## WO3 [P-421m]
HSE06 results
cell volume: 221.8 Å³
number of atoms in the cell: 16
volume per atom: 13.86 Å³

## RhIn2 [P4/mmm]
WC results
volume of the unit cell: 63.46 Å³
number of atoms in the cell: 3

## ordered Ba0.5Sr1.5GaNbO6 [P4_2/mcm]
r2SCAN results
unit cell volume (40 atoms): 499.6 Å³

## CsRbPdS2 [Imm2]
MACE-MPA-0 (machine-learned potential) results
volume of the conventional unit cell (10 atoms): 287.4 Å³
volume per atom: 28.74 Å³

## CdIn2ZrS6 [I4_1/amd]
r2SCAN+rVV10 results
unit-cell volume: 1895 Å³
number of formula units Z: 8

## YCuAl [P-62m]
r2SCAN results
unit cell volume: 171.2 Å³
number of formula units Z: 3

## ScSi2NbO8 [I-4m2]
LDA results
cell volume V (24 atoms): 242.8 Å³

## Zr5Pt3 [P-4m2]
r2SCAN-L results
unit cell volume (Z = 1): 154.5 Å³

## Rb2SiAs2 [Ibam]
r2SCAN results
unit cell volume (20 atoms): 649.8 Å³

## Hf3W3Mo2N8 [Pm]
r2SCAN results
unit cell volume: 171.1 Å³
number of formula units Z: 1

## Ti2AgCu [P4mm]
PBEsol results
unit cell volume: 60.45 Å³
number of atoms in the cell: 4

## ordered Cd0.25Zn0.75Se [R3m]
PET-MAD-S 1.6 (machine-learned potential) results
unit-cell volume (hexagonal axes): 579.9 Å³
number of atoms in the cell: 24

## KBiS2 [R-3m]
PBE results
unit cell volume (hexagonal axes): 334.6 Å³
number of atoms in the cell: 12
volume per atom: 27.89 Å³

## HgB2C8N8 [P-3m1]
optB86b-vdW results
cell volume V (Z = 1): 312.4 Å³

## Na2MnSnO4 [P2/m]
r2SCAN+U results
volume of the conventional unit cell: 94.88 Å³
number of formula units Z: 1

## AuSe [C2/m]
optB86b-vdW results
volume of the conventional unit cell (8 atoms): 185.6 Å³